Simulation summary

VMnGa2 (P4/mmm) was studied in DFT-r2SCAN, where its Drude plasma energy ħΩ_p equals 3.35 eV, its √⟨v_F²⟩ equals 4.10 ×10⁵ m/s, its product of resistivity and mean free path equals 18.8 ×10⁻¹⁶ Ω m², its minimum plasma frequency equals 2.41 eV, its highest plasma frequency ω<sub>p</sub> in any direction equals 3.73 eV and its product of bulk resistivity and mean free path (ρ<sub>0λ</sub>) along the optimal axis equals 14.9 ×10⁻¹⁶ Ω m².
rhombohedral Hf<sub>3</sub>MnFe<sub>8</sub> (R3m) was studied in DFT-r2SCAN, where its Drude plasma energy ħΩ_p equals 2.75 eV, its √⟨v_F²⟩ equals 3.20 ×10⁵ m/s, its product of resistivity and mean free path equals 23.5 ×10⁻¹⁶ Ω m², its minimum plasma frequency equals 2.43 eV, its highest plasma frequency ω<sub>p</sub> in any direction equals 2.89 eV and its product of bulk resistivity and mean free path (ρ<sub>0λ</sub>) along the optimal axis equals 21.8 ×10⁻¹⁶ Ω m².
Within DFT-r2SCAN, MoCr8 (I4/mmm) is found to have a Drude plasma energy ħΩ_p of 2.76 eV, a √⟨v_F²⟩ of 4.83 ×10⁵ m/s, a product of resistivity and mean free path of 32.4 ×10⁻¹⁶ Ω m², a minimum plasma frequency of 2.57 eV, a highest plasma frequency ω<sub>p</sub> in any direction of 3.11 eV and a product of bulk resistivity and mean free path (ρ<sub>0λ</sub>) along the optimal axis of 25.2 ×10⁻¹⁶ Ω m².
hexagonal Ca<sub>3</sub>PtIn<sub>3</sub>Sn<sub>2</sub> (P-62m) was studied in DFT-r2SCAN, where its Drude plasma energy ħΩ_p equals 3.22 eV, its √⟨v_F²⟩ equals 6.22 ×10⁵ m/s, its product of resistivity and mean free path equals 31.3 ×10⁻¹⁶ Ω m², its minimum plasma frequency equals 3.20 eV, its highest plasma frequency ω<sub>p</sub> in any direction equals 3.22 eV and its product of bulk resistivity and mean free path (ρ<sub>0λ</sub>) along the optimal axis equals 29.3 ×10⁻¹⁶ Ω m².
Within DFT-r2SCAN, orthorhombic Sc<sub>8</sub>Ru<sub>2</sub>Au (Imm2) is found to have a Drude plasma energy ħΩ_p of 1.65 eV, a √⟨v_F²⟩ of 1.81 ×10⁵ m/s, a product of resistivity and mean free path of 36.0 ×10⁻¹⁶ Ω m², a minimum plasma frequency of 1.08 eV, a highest plasma frequency ω<sub>p</sub> in any direction of 2.33 eV and a product of bulk resistivity and mean free path (ρ<sub>0λ</sub>) along the optimal axis of 19.1 ×10⁻¹⁶ Ω m².
Within DFT-r2SCAN, orthorhombic VMo<sub>2</sub>Si<sub>6</sub> (C222) is found to have a Drude plasma energy ħΩ_p of 1.93 eV, a √⟨v_F²⟩ of 2.76 ×10⁵ m/s, a product of resistivity and mean free path of 38.8 ×10⁻¹⁶ Ω m², a minimum plasma frequency of 1.48 eV, a highest plasma frequency ω<sub>p</sub> in any direction of 2.56 eV and a product of bulk resistivity and mean free path (ρ<sub>0λ</sub>) along the optimal axis of 22.4 ×10⁻¹⁶ Ω m².
Within DFT-r2SCAN, VCuZn (I4mm) is found to have a Drude plasma energy ħΩ_p of 4.48 eV, a √⟨v_F²⟩ of 4.91 ×10⁵ m/s, a product of resistivity and mean free path of 12.9 ×10⁻¹⁶ Ω m², a minimum plasma frequency of 3.21 eV, a highest plasma frequency ω<sub>p</sub> in any direction of 5.00 eV and a product of bulk resistivity and mean free path (ρ<sub>0λ</sub>) along the optimal axis of 10.5 ×10⁻¹⁶ Ω m².
tetragonal LaRuIn<sub>5</sub> (P4/mmm) was studied in DFT-r2SCAN, where its Drude plasma energy ħΩ_p equals 4.22 eV, its √⟨v_F²⟩ equals 6.53 ×10⁵ m/s, its product of resistivity and mean free path equals 18.8 ×10⁻¹⁶ Ω m², its minimum plasma frequency equals 3.78 eV, its highest plasma frequency ω<sub>p</sub> in any direction equals 4.42 eV and its product of bulk resistivity and mean free path (ρ<sub>0λ</sub>) along the optimal axis equals 16.8 ×10⁻¹⁶ Ω m².